DFT results

Rb₃Cu₂I₅ in Immm | HSE06 hybrid DFT | unit cell volume 768.3 Å³ | number of formula units Z 2 | volume per atom 38.42 Å³